With MACE-MPA-0 (machine-learned potential), we obtain for CuSnCd₂O₄ in Imm2 a volume of the unit cell of 260.3 Å³ and a number of formula units Z of 2.